First-principles data

Within GGA-PBEsol, VRuRh4 (P2/m) is found to have a unit cell volume of 79.98 Å³ and a number of atoms in the cell of 6.
PdZn2 (Fm-3m, #225) was studied in MACE-MPA-0 (machine-learned potential), where its cell volume equals 212.2 Å³ and its number of atoms in the cell equals 12.
Within r²SCAN, GaAl3O6 (P2_1/m, #11) is found to have a volume of the conventional unit cell of 193.8 Å³ and a number of formula units Z of 2.
AuCu I was studied in EAM (force field) (remark: doubtful: it relaxed to a cell whose proportions differ from the given one's by over 8%), where its unit cell volume equals 28.22 Å³, its number of formula units Z equals 1 and its volume per atom equals 14.11 Å³.
La2NI3 (Cmme, #67) was studied in vdW-DF-cx, where its conventional cell volume (24 atoms) equals 808.8 Å³.
Within r2SCAN+rVV10, FeVSe2 (P2_1/c, #14) is found to have a unit cell volume of 317.4 Å³ and a number of formula units Z of 4.
Within r²SCAN, Ba2Cu2TeSe2 (P-1, #2) is found to have a volume of the conventional unit cell (Z = 1) of 201.0 Å³.
Within optPBE-vdW, Rb2MgCl2Br2 (I4/mmm, #139) is found to have a unit cell volume (14 atoms) of 436.5 Å³ and a volume per atom of 31.18 Å³.